## SrCoZn6 [P4/mmm]
HSE results
remark: another spin order may be lower
total spin moment: 1.74 μB per formula unit

## Sr6In2N [P-1]
r²SCAN results
total spin moment: 0.00 μB/formula unit